[GGA-PBEsol] Ca2 Sb2 Sr2 Te1 in I4/mmm, no. 139: computed VBM–CBM gap = 0.49 eV
[r²SCAN+rVV10] antimony sulfide (Sb2S3) in P-1, no. 2: formation enthalpy = -0.28 eV atom⁻¹ [experiment: Sb2S3 (amorphous): formation enthalpy -0.305 eV/atom (298 K)]